{"formula": "orthorhombic Pu2SeS2", "sg": "Immm", "xc": "r2SCAN+rVV10", "energy above hull (E_hull) [meV/atom]": 105, "crystal binding energy relative to isolated atoms [eV/atom]": 5.23, "crystallographic density D_x [g cm⁻³]": 7.05, "DFT+SOC formation energy [eV/atom]": -1.950}
{"formula": "triclinic C20H14N4O4", "sg": "P-1", "xc": "r2SCAN+rVV10", "energy above hull (E_hull) [meV/atom]": 394, "crystal binding energy relative to isolated atoms [eV/atom]": 5.18, "crystallographic density D_x [g cm⁻³]": 1.51}